Computed values

Compound  Space group  Functional  Result
CdZn4S4Se  R3m  PBEsol  unit cell volume (hexagonal axes) 623.6 Å³; number of formula units Z 3
ordered Mn2Ga0.5Al0.5N  P-6m2  optPBE-vdW  unit cell volume (8 atoms) 87.29 Å³
C7H10N2O2  P-1  r2SCAN+rVV10  unit cell volume (42 atoms) 341.4 Å³
Cu3Ag6In2  C2/m  HSE12s+SOC  unit cell volume 375.4 Å³; number of formula units Z 2
MgCdNiF6  P-31c  PBE+U  unit cell volume 231.3 Å³; number of atoms in the cell 18
Hf3VO8  Cmmm  PET-OMat-S (machine-learned potential)  unit cell volume 252.0 Å³; number of atoms in the cell 24
Ba10InAl10Bi  Pmm2  MACE-MPA-0 (machine-learned potential)  unit cell volume 722.4 Å³; number of formula units Z 1
ZrTa2VS8  P2/m  rVV10  unit cell volume (12 atoms) 244.9 Å³